DFT results

Calculations on Na2PuZr2Te6 in No. 12 with DFT-HSE06 yield a theoretical band gap of 0.00 eV. Calculations on rock-salt YN in Fm-3m with DFT-r2SCAN yield a theoretical band gap of 0.58 eV. As measured, it has a band gap of 1.5 eV. Calculations on LiBaPmSe3 in No. 11 with r2SCAN+rVV10 (remark: 4f levels left out) yield a theoretical band gap of 1.68 eV. With HSE12, we obtain for Rh2GaAs in No. 26 a theoretical band gap of 0.00 eV.